formula & symmetry & functional & result \\
\hline
SrPd3Bi3 & P63/m & r2SCAN+rVV10 & interband ε2 (3 eV) 9.6; interband ε2 (5 eV) 6.6 \\
Hf3RhN & Cmcm & r2SCAN meta-GGA & interband ε2 (3 eV) 10; interband ε2 (5 eV) 8.8 \\
Pt3In2Ga2 & C2/m & r2SCAN meta-GGA & interband ε2 (0.5 eV) 73; interband ε2 (0.75 eV) 36; interband ε2 (1 eV) 29; interband ε2 (1.25 eV) 24; interband ε2 (1.5 eV) 20; interband ε2 (2 eV) 10 \\
SrPtN & P4/mmm & r2SCAN meta-GGA & interband ε2 (0.5 eV) 6.0; interband ε2 (0.75 eV) 1.6; interband ε2 (1 eV) 3.0; interband ε2 (1.25 eV) 3.7; interband ε2 (1.5 eV) 2.6; interband ε2 (2 eV) 1.9 \\